First-principles data

r2SCAN run on monoclinic Fe6Sr5O8N4 [C2, monoclinic] finished: total magnetic moment = 0.00 μB per formula unit
r²SCAN+U run on rhombohedral Re8Mn7Sr10O44 [R-3, rhombohedral] (remark: the magnetic order is undecided) finished: total magnetic moment = 13.00 μB per formula unit
r2SCAN run on trigonal LaGeTaO6 [P312, trigonal] finished: total magnetic moment = 0.00 μB per formula unit
r²SCANh run on orthorhombic PbS (lead(II) sulfide) [Cmcm, orthorhombic] finished: total magnetic moment = 0.00 μB per formula unit
r²SCAN+rVV10 run on tetragonal BaB2S [P4/nmm, tetragonal] finished: total magnetic moment = 0.00 μB per formula unit
r²SCAN+rVV10 run on CaSn2Br6 [P-31m] finished: total magnetic moment = 0.00 μB per formula unit
r2SCAN run on tetragonal MnNiRhTa [I-4m2, tetragonal] finished: total magnetic moment = 0.00 μB per formula unit
r2SCAN run on tetragonal Sn8Be16RuGe7As32 [P-4, tetragonal] finished: total magnetic moment = 0.00 μB per formula unit
r2SCAN run on cubic Tm3DyO6 [Ia-3, cubic] (remark: 4f moments left out) finished: total magnetic moment = 0.00 μB per formula unit
r2SCAN run on tetragonal AlVZr [I4/mmm, tetragonal] finished: total magnetic moment = 0.00 μB per formula unit
r²SCAN+rVV10 run on tetragonal TlLiSe [P4/nmm, tetragonal] finished: total magnetic moment = 0.00 μB per formula unit
HSE06 run on HgO [P3121] finished: total magnetic moment = 0.00 μB per formula unit